Computed values

| compound | symmetry | theory | result |
|---|---|---|---|
| Ca2LaMoO6 | P-1 | r²SCAN+U shifted to the HSE06 gap | refractive index at 589 nm (at 6° from b) 2.03; refractive index at 589 nm (at 56° from c) 2.12; refractive index at 589 nm (at 34° from a) 2.24 |
| Cs3NbPoS3 | R3m, No. 160 | r²SCAN+rVV10 shifted to the HSE06 gap | refractive index at 589 nm (across c) 2.25; refractive index at 589 nm (along c) 2.40 |
| Bi2HgF12 | P-1, No. 2 | r²SCAN+rVV10 shifted to the HSE06 gap | refractive index at 589 nm (at 44° from a) 1.69; refractive index at 589 nm (at 53° from b) 1.71; refractive index at 589 nm (at 52° from c) 1.72 |
| Sr2Ni(BO3)2 | C2/m | r²SCAN+U shifted to the HSE06 gap | refractive index at 589 nm (at 15° from c) 1.74; refractive index at 589 nm (at 20° from b) 1.80; refractive index at 589 nm (at 23° from a) 1.80 |